Computed values

HSE06 hybrid DFT run on InGaZnO4 [P2/m], Al on Zn's site next to N on O's site, an ordered alloy (remark: shallow levels aren't counted) finished: lowest stable charge state q_min = 0 e
HSE06 hybrid DFT run on zinc blende GaP [F-43m], nearest-neighbor Te(P)–N(P) pair (remark: the host may rearrange around N_P–Te_P(-1); shallow levels aren't counted) finished: lowest stable charge state q_min = -1 e